crystal  symmetry  case  method  result
C₄H₁₁NO₂  #14  at a pressure of 3 GPa  r²SCAN+D3(BJ)  maximum distance from C to its first-shell neighbors 1.522 angstrom; volumetric change -13.55 %
Y₃Ni₃Si  #12  -  r2SCAN  mean Y Bader volume 16.7 Å^3; mean Ni Bader volume 21.7 Å^3; mean Si Bader volume 18.6 Å^3
EuPaIr₂  #59  -  r2SCAN  N(EF) with SOC 1.06 per eV per atom
Cd₂Sn₂As₂BiSb  #5  at a pressure of 0.5 GPa  HISS  volume per atom 31 Å^3/atom
Pd₅Cu₄  #139  -  EAM (force field)  second-order elastic constant C44 69.45 GPa; Poisson's ratio νH in the Hill approximation 0.378; vL (polycrystal) 4.486 km s⁻¹; vt (polycrystal) 1.988 km s⁻¹; Debye temperature ΘD from the average sound velocity 279.7 K
Eu₂PdH₄  #62  -  r2SCAN  elastic constant C11 103 GPa; elastic constant C12 30.9 GPa; elastic constant C13 34.0 GPa; elastic constant C22 99.2 GPa; elastic constant C23 31.5 GPa; elastic constant C33 98.2 GPa
ThInH  Cmcm  -  r2SCAN  electric field gradient Vzz at Th 1.54 ×10²¹ V/m²; EFG asymmetry parameter η at the Th site 0.62; Th NQCC (absolute value) 116 MHz; highest Th NQR frequency 32.7 MHz; electric field gradient Vzz at In -3.85 ×10²¹ V/m²; EFG asymmetry parameter η at the In site 0.25
CsScO₂  #129  -  r²SCAN-L  hole effective mass mh* harmonically averaged over directions 2.849 m_0
(H₃O)Al(H₅O₂)F₅·2H₂O  #7  -  r²SCAN+rVV10  electron effective mass for density of states calculations 0.54 m_0; Nc at 300 K 9.9e+18 per cm³; gap to the next-higher conduction band 0.87 eV; mh 7.2 m_0; mdh* 10 m_0; NV (300 K) 8e+20 per cm³
La₄GeTe₂Se  #10  -  r²SCAN+rVV10  elastic constant C11 105 GPa; elastic constant C12 32.0 GPa; elastic constant C13 48.7 GPa; elastic constant C22 108 GPa; elastic constant C23 49.6 GPa; elastic constant C33 91.6 GPa
Mn₂Pd₈Zn  #12  -  r2SCAN  Mn 3d partial density of states at the Fermi level per eV per Mn atom 0.12; Pd 4d partial density of states at the Fermi level per eV per Pd atom 0.51; Zn 3d partial density of states at the Fermi level per eV per Zn atom 0.005
KCl₅  #8  -  r²SCAN+rVV10  hole eff. mass (2° from a) 1.4 m_0; mh* (∥ b) 2.2 m_0; hole mass 2° off the ab-plane normal 9.0 m_0